r2SCAN+rVV10 shifted to the HSE06 gap run on CeHoH2I4 (P-6m2, hexagonal) finished: refractive index extrapolated to infinite wavelength = 2.10, ion-clamped dielectric constant = 4.39, refractive index n (λ = 589 nm) = 2.15, optical anisotropy Δn in the long-wavelength limit = 0.030, optical birefringence at 589 nm = 0.042, Abbe number = 29
r2SCAN shifted to the HSE06 gap run on NaPu(SO4)2 (I-4) finished: refractive index extrapolated to infinite wavelength = 1.70, ion-clamped dielectric constant = 2.90, refractive index n (λ = 589 nm) = 1.72, optical anisotropy Δn in the long-wavelength limit = 0.013, optical birefringence at 589 nm = 0.013, Abbe number = 62